Task: estimate the r2SCAN result for the magnesium gold antimonide MgAuSb (space group F-43m, #216) (+2% (001) biaxial strain) (remark: without LO-TO splitting).
Answer: highest Γ-point phonon frequency 204 cm⁻¹

Q: What does MACE-MPA-0+D3(BJ) (machine-learned potential) give for CaZnPH (space group R-3m, #166) (remark: without LO-TO splitting)?
A: The highest Γ-point phonon frequency is 1305 cm⁻¹.

Task: estimate the r2SCAN result for the copper cadmium gallium sulfide CuCdGaS3 (space group Cm, #8) (+3% (001) biaxial strain) (remark: without LO-TO splitting).
Answer: highest Γ-point phonon frequency 366 cm⁻¹

Q: What does r2SCAN give for La2TeF4 (space group R-3m, #166) (remark: without LO-TO splitting)?
A: The highest Γ-point phonon frequency is 340 cm⁻¹.

Q: What does r2SCAN give for bismite (Bi2O3) (remark: without LO-TO splitting)?
A: The highest Γ-point phonon frequency is 543 cm⁻¹.

Q: What does r2SCAN give for the manganese gallium selenide MnGaSe3 (space group Pnma, #62) (remark: without LO-TO splitting)?
A: The highest Γ-point phonon frequency is 270 cm⁻¹.

Task: estimate the r2SCAN result for the niobium aluminum nitride Nb3Al2N (space group P4_132, #213) (remark: without LO-TO splitting).
Answer: highest Γ-point phonon frequency 605 cm⁻¹

Task: estimate the PET-OMat-S (machine-learned potential) result for the lead carbide Pb7C3 (space group Imm2, #44) (remark: without LO-TO splitting).
Answer: highest Γ-point phonon frequency 477 cm⁻¹